First-principles data

ordered Al₁.₅In₀.₅S₃ (Cm, monoclinic), under biaxial strain of +2% in the (001) plane
functional: DFT-r2SCAN
wavenumber of the lowest-lying optical phonon at the Brillouin zone centre (negative if imaginary): 63.19 1/cm
⟨ε_∞⟩: 4.019
orientationally averaged refractive index in the long-wavelength limit: 2.005

SrSiTeO6 (P-6c2), on the lattice of BaSiTeO6
functional: DFT-PBEsol
wavenumber of the lowest-lying optical phonon at the Brillouin zone centre (negative if imaginary): 46.89 1/cm
⟨ε_∞⟩: 3.358
orientationally averaged refractive index in the long-wavelength limit: 1.833
n_e − n_o: -0.164

Ag₂TiCl₆ (R3̄, rhombohedral), lattice fixed to that of Ag₂ZrCl₆
functional: DFT-r2SCAN
wavenumber of the lowest-lying optical phonon at the Brillouin zone centre (negative if imaginary): 30.75 1/cm
⟨ε_∞⟩: 4.552
orientationally averaged refractive index in the long-wavelength limit: 2.133

RuRh₂Pt (I4̄m2, tetragonal)
functional: DFT-r2SCAN
wavenumber of the lowest-lying optical phonon at the Brillouin zone centre (negative if imaginary): 159.2 1/cm

Y₂Ir₂Cu (Immm, orthorhombic)
functional: MACE-MPA-0 (machine-learned potential)
wavenumber of the lowest-lying optical phonon at the Brillouin zone centre (negative if imaginary): 83.45 1/cm

ordered Hf₀.₂₅Zr₀.₇₅P (Pm3̄m, cubic)
functional: DFT-HSE06
wavenumber of the lowest-lying optical phonon at the Brillouin zone centre (negative if imaginary): 94.06 1/cm

NaO (P6₃/mmc, hexagonal), at 3 GPa
functional: DFT-PBEsol
wavenumber of the lowest-lying optical phonon at the Brillouin zone centre (negative if imaginary): 115.5 1/cm
⟨ε_∞⟩: 2.710
orientationally averaged refractive index in the long-wavelength limit: 1.646
n_e − n_o: 0.197

BaW₂S₆ (C2/m, monoclinic)
functional: DFT-HSE06
wavenumber of the lowest-lying optical phonon at the Brillouin zone centre (negative if imaginary): 25.65 1/cm

Mn3HgS3Te (Pmm2), on the lattice of Mg3HgS3Te
functional: DFT-r2SCAN
wavenumber of the lowest-lying optical phonon at the Brillouin zone centre (negative if imaginary): 20.88 1/cm

YRuO₃ (Pnma, orthorhombic), under biaxial strain of +1.6% in the (010) plane
functional: MACE-MPA-0 (machine-learned potential)
wavenumber of the lowest-lying optical phonon at the Brillouin zone centre (negative if imaginary): 65.44 1/cm

Ti₄Cr (I4/m, tetragonal), under biaxial strain of +3% in the (001) plane
functional: HSE12s
wavenumber of the lowest-lying optical phonon at the Brillouin zone centre (negative if imaginary): 122.2 1/cm

Y₂SSe₂ (R3̄m, rhombohedral), lattice fixed to that of Bi₂SSe₂
functional: r2SCAN+D3(BJ)
wavenumber of the lowest-lying optical phonon at the Brillouin zone centre (negative if imaginary): 54.28 1/cm

VIr (P4/mmm, tetragonal), lattice fixed to that of VNi
functional: DFT (LDA)
wavenumber of the lowest-lying optical phonon at the Brillouin zone centre (negative if imaginary): 254.8 1/cm

PdS₂Cl₆ (P1̄, triclinic), at 2 GPa
functional: rVV10
remark: doubtful: it relaxed to a cell whose proportions differ from the given one's by over 8%
wavenumber of the lowest-lying optical phonon at the Brillouin zone centre (negative if imaginary): 62.48 1/cm

alpha-Li₂O
functional: BEEF-vdW
wavenumber of the lowest-lying optical phonon at the Brillouin zone centre (negative if imaginary): 448.0 1/cm

scheelite CaWO₄, sheared by +3.38% between the [110] and [001] axes
functional: PET-MAD-S 1.6 (machine-learned potential)
wavenumber of the lowest-lying optical phonon at the Brillouin zone centre (negative if imaginary): 85.38 1/cm

double perovskite Ba₂InTaO₆
functional: DFT-PBEsol
wavenumber of the lowest-lying optical phonon at the Brillouin zone centre (negative if imaginary): -35.42 1/cm
⟨ε_∞⟩: 4.754
orientationally averaged refractive index in the long-wavelength limit: 2.180
n_e − n_o: 0.000

BaSrNb2O6 (Fm-3m), at 7.5 GPa
functional: SOGGA
wavenumber of the lowest-lying optical phonon at the Brillouin zone centre (negative if imaginary): 70.05 1/cm

Ti₈PbGe₃ (Imm2, orthorhombic)
functional: DFT-r2SCAN
wavenumber of the lowest-lying optical phonon at the Brillouin zone centre (negative if imaginary): 94.06 1/cm

beta-GaS
functional: PET-OMat-S+D3(BJ) (machine-learned potential)
wavenumber of the lowest-lying optical phonon at the Brillouin zone centre (negative if imaginary): 26.04 1/cm

FeAuF6 (R-3), +1.6% biaxial strain in the (10-10) plane
functional: DFT-PBEsol
wavenumber of the lowest-lying optical phonon at the Brillouin zone centre (negative if imaginary): 61.45 1/cm

La6Sb3Se2S (C2/m), +3% uniaxial strain along [010]
functional: DFT-PBEsol
wavenumber of the lowest-lying optical phonon at the Brillouin zone centre (negative if imaginary): 53.88 1/cm

ordered CdS₀.₆Se₀.₄ (I4̄m2, tetragonal)
functional: DFT-PBEsol
wavenumber of the lowest-lying optical phonon at the Brillouin zone centre (negative if imaginary): 35.48 1/cm

Ag₂AsOF₅ (Imm2, orthorhombic)
functional: DFT-r2SCAN
wavenumber of the lowest-lying optical phonon at the Brillouin zone centre (negative if imaginary): -53.46 1/cm
⟨ε_∞⟩: 2.374
orientationally averaged refractive index in the long-wavelength limit: 1.541

RbCdInBr₆ (P312, trigonal)
functional: DFT-PBEsol
wavenumber of the lowest-lying optical phonon at the Brillouin zone centre (negative if imaginary): 32.34 1/cm
⟨ε_∞⟩: 3.302
orientationally averaged refractive index in the long-wavelength limit: 1.817
n_e − n_o: -0.175

stannite-type CuMn₂InSe₄ (I4̄2m, tetragonal), under biaxial strain of -0.75% in the (001) plane
functional: DFT-PBEsol
wavenumber of the lowest-lying optical phonon at the Brillouin zone centre (negative if imaginary): 53.81 1/cm

Ca₄BiTe₂Br (I4/mmm, tetragonal), at 1.5 GPa
functional: MACE-MPA-0 (machine-learned potential)
wavenumber of the lowest-lying optical phonon at the Brillouin zone centre (negative if imaginary): 55.47 1/cm

Zr₃As (I4̄, tetragonal)
functional: PET-OMat-S (machine-learned potential)
wavenumber of the lowest-lying optical phonon at the Brillouin zone centre (negative if imaginary): 83.43 1/cm

ordered Cd₀.₄Zn₀.₆S₀.₄Se₀.₆ (R3m, rhombohedral)
functional: Stillinger-Weber (force field)
wavenumber of the lowest-lying optical phonon at the Brillouin zone centre (negative if imaginary): 46.78 1/cm

ordered MgS₀.₅Se₀.₂₅Te₀.₂₅ (R3m, rhombohedral)
functional: DFT-PBEsol
wavenumber of the lowest-lying optical phonon at the Brillouin zone centre (negative if imaginary): 31.83 1/cm

BaCu₂Al₃ (P6/mmm, hexagonal)
functional: PET-OMAD-S (machine-learned potential)
wavenumber of the lowest-lying optical phonon at the Brillouin zone centre (negative if imaginary): 102.1 1/cm

MgIn₂S₄ (I4̄2m, tetragonal), lattice fixed to that of MgIn₂Se₄
functional: DFT-PBEsol
wavenumber of the lowest-lying optical phonon at the Brillouin zone centre (negative if imaginary): 75.16 1/cm
⟨ε_∞⟩: 5.287
orientationally averaged refractive index in the long-wavelength limit: 2.299